At the r2SCAN+rVV10 level, a Ca(111)/PdCoO2(01−12) stack shows a metal–substrate distance of 1.30 angstrom. According to r2SCAN+rVV10, Sn(100) on ZrSiO4(100) (zircon structure) has a metal–substrate distance of 2.17 angstrom.